DFT results

Compound, Space group, Functional, Remark, Result
ZrH2Se, R3m, r2SCAN shifted to the HSE06 gap, -, calculated absorption edge offset above E_g 0.19 eV; threshold energy for direct absorption of 10 per micrometer 1.19 eV; absorption coefficient at 589 nm from direct transitions 25 per μm; ideal solar cell efficiency for a 0.5 μm thick absorber with direct absorption only 25.3 %
orthorhombic HoCoO₃, -, PBE0, 4f levels left out, calculated energy gap 3.99 eV
ScFeGe, P6̄2m, r²SCAN, -, ⟨ω_ph⟩ 188 cm^-1; Debye temperature Θ_D based on the mean phonon frequency ⟨ω⟩ 361 K; largest phonon band gap 19 cm^-1; zero-point energy correction 35.0 meV atom⁻¹; c_V(298 K) 0.401 J/g·K
Zr₂Ni₁₂P₇, P6̄, r²SCAN, -, λ⟨ω²⟩ (r2SCAN) 138 meV²; Allen–Dynes logarithmic average frequency 17.9 meV